First-principles data

formula  symmetry  system  functional  result
CdMgTe₄Zn₂  No. 121  (110) slab, outermost layer MgCdTe₂, subsurface Zn₂Te₂, from the bulk band edges  DFT-HSE06  surface electron affinity χ 3.50 eV
Ag₄Pt  No. 166  -  DFT-r2SCAN  Pt 5d PDOS at EF (states/eV/Pt atom) 0.58; Ag 4d PDOS at EF (states/eV/Ag atom) 0.040
Cu₃SSe₂TaTe  No. 8  -  DFT-r2SCAN  maximum polar-mode LO frequency ωLO 410 cm-1
CaMgCo2Ge2  P-3m1  -  DFT-r2SCAN  density of states at the Fermi level 0.47 per eV per atom
BeThN2  I-42d  -  DFT-HSE06  calculated Eg 2.26 eV
La8ZnSi2  C2/m  -  DFT-r2SCAN  density of states at the Fermi level 1.00 per eV per atom
Cs₂H₄Pd  No. 136  -  r²SCAN+rVV10 shifted to the HSE06 gap  RI (long-wavelength limit) 1.75; ion-clamped dielectric constant 3.06; refractive index n (λ = 589 nm) 1.80; optical birefringence (λ → ∞) 0.021; optical anisotropy Δn (589 nm) 0.021; Abbe number 21
BiIn₂  No. 194  -  r²SCAN+rVV10  density 8.58 g/cc; energy of cohesion 2.59 eV/atom; DOS at EF 0.42 per eV per atom
AgAu₄Mg₂Sn  No. 166  -  DFT-r2SCAN  spectral reflectance R(λ) at 450 nm 78 %; spectral reflectance R(λ) at 550 nm 78 %; spectral reflectance R(λ) at 633 nm 76 %; spectral reflectance R(λ) at 650 nm 76 %
2H-vanadium diselenide  No. 194  -  r²SCAN+rVV10  energy separation to the next valence band of the same spin 0.39 eV
As₆Pb₆RaSr₂  No. 162  -  DFT-HSE06  calculated smallest direct gap 0.732 eV
Ba3SrO4  Cmmm  -  DFT-r2SCAN  constant-volume specific heat (Cv, 298 K) 0.330 J/(g K)
Br₄MnRb₂  No. 69  -2% axial strain in the [001] direction  DFT-r2SCAN  net spin moment 0.00 μB per atom
Hf₂N₂O  No. 1  -  DFT-r2SCAN  electron effective mass at 12° from [101] 0.61 mₑ; electron effective mass at 12° from [011] 0.68 mₑ; electron effective mass at 6° from [110] 0.93 mₑ
In₄S₃Se₃  No. 109  -  r²SCAN+rVV10  net spin moment 0.00 μB per atom
Sc2Ni3  Immm  -  DFT-r2SCAN  color coordinate L* 80; a* (CIELAB colour) 2; b* (CIELAB color) 2; colour coordinate C* (CIELAB) 3
Ca₅SrTe₆  No. 12  -  r²SCAN+rVV10  √⟨u²⟩ per Cartesian component for Sr at 0 K 0.044 angstrom; √⟨u²⟩ per Cartesian component for Ca at 0 K 0.055 angstrom; √⟨u²⟩ per Cartesian component for Te at 0 K 0.040 angstrom
Ta2NiRh5  Pbam  -  DFT-r2SCAN  Fermi-level density of states g(EF) in the presence of SOC 0.65 per eV per atom; cohesive energy Ec including the spin-orbit interaction 6.33 eV/atom
cubic magnesium hexafluorozirconate  -  tantalum-on-zirconium substitution (Ta(Zr)), site fraction 1/4  optB86b-vdW  calculated maximum gap around the Fermi energy 6.386 eV; calculated energy gap between occupied and unoccupied states 0.000 eV
S₅SeSn₃  No. 157  2D sheet, 2L  rVV10  calculated smallest direct gap 1.144 eV
P-3m1 HfS2(0001) on Pnma GeSe(100)  -  -  r²SCAN+rVV10  work of separation 0.314 J/m2; minimum distance across the interface d_min 3.29 angstrom; interface dipole potential 0.458 eV
Mg4SnGeO8  F-43m  -  HSE06+BSE  real part of the complex refractive index at 589 nm with excitonic effects 1.931
calcium orthostannate (Ca₂SnO₄)  No. 55  -  DFT-HSE06  lattice contribution to the a-axis thermal conductivity at 300 K (HSE06 + BTE) 7.96 W/mK; phononic thermal conductivity κph parallel to the crystallographic b axis at 300 K from the BTE at the HSE06 level 8.22 W/mK; BTE-predicted c-direction phonon thermal conductivity κph at 300 K in HSE06 15.84 W/mK; HSE06 BTE mean free path Λ50 at 50% thermal conductivity accumulation at 300 K 31.1 nm; average isotopically pure lattice thermal conductivity at 300 K (BTE, HSE06) 10.83 W/mK; relative contribution of four-phonon processes to the scattering of heat-carrying modes at 300 K, from the Boltzmann transport equation with HSE06 6.1 %
La3Mg2Ni4  C2/m  -  DFT-r2SCAN  ε″ (interband, 3 eV) 14; ε″ (interband, 5 eV) 4.5
Ba₂Cu₂Na₃  No. 166  spin-orbit: if heavy  DFT-r2SCAN  phonon contribution to the resistivity at T = 300 K along the best-conducting axis 39.75 μΩ cm; maximum-to-minimum directional resistivity ratio 1.85; electrical resistivity due to phonon scattering at 77 K in the Ziman approximation, using r2SCAN with any correction for spin-orbit interaction 10.63 μΩ cm; relative increase in electron-phonon resistivity with temperature at 300 K in r²SCAN (spin-orbit correction included, if any) 0.340 % per K; Drude relaxation time at 300 K (r2SCAN, with any spin-orbit correction) 12.2 fs; unscreened plasma frequency (r2SCAN, spin-orbit corrected where applicable) 2.92 eV
CrLa₂O₆  No. 15  -  r²SCAN+rVV10  work of adhesion to Au(111) (r2SCAN+rVV10) 0.65 J/m2
CsFeF6  R-3m  -  DFT-r2SCAN  largest single-site spin moment (m_max) 2.511 Bohr magnetons
Ge₂SiSn  No. 156  uniaxial strain ∥ [11̄00]: +4.5%, transverse dimensions constant  GFN1-xTB (tight binding)  lowest zone-center optical phonon frequency (negative if imaginary) 27.34 cm-1
Ti6ON2  P-31m  -  DFT-r2SCAN  real permittivity ε′ at 633 nm 3.8; imaginary dielectric function ε2(633 nm) 21
köttigite (Zn₃(AsO₄)₂·8H₂O)  -  free carriers (electrons)  r²SCAN+SOC  Seebeck coefficient (1e+18 cm⁻³ doping, 900 K) -532 μV K⁻¹; Seebeck coefficient (1e+19 cm⁻³ doping, 900 K) -335 μV K⁻¹; Seebeck coefficient (1e+20 cm⁻³ doping, 900 K) -154 μV K⁻¹
Ho₂NiSn₆  No. 65  (110) slab, outermost layer Sn, subsurface Ni  DFT-r2SCAN  vacuum work function 4.44 eV
sodium orthoniobate (Na₃NbO₄)  No. 217  element: Li  DFT-r2SCAN  average binding energy per Li atom in the voids -0.34 eV; average Li insertion potential vs. Li metal -0.34 V; ΔV/V0 on Li insertion 66.9 %; decomposition energy after filling with lithium (negative if stable) 248 meV atom⁻¹